| compound | symmetry | functional | result |
|---|---|---|---|
| Rh-Pd-Pt compound RhPd8Pt2 | C2/m | DFT-r2SCAN | average net Bader charge per Rh atom 0.16 e; average net Bader charge per Pd atom 0.02 e; average net Bader charge per Pt atom -0.18 e |
| CaNi2Ga9 | P6/mmm | DFT-r2SCAN | partial DOS of Ca 3d states at E_F per eV and Ca atom 0.27; partial DOS of Ni 3d states at E_F per eV and Ni atom 0.48; partial DOS of Ga 4s states at E_F per eV and Ga atom 0.13; partial DOS of Ga 4p states at E_F per eV and Ga atom 0.19 |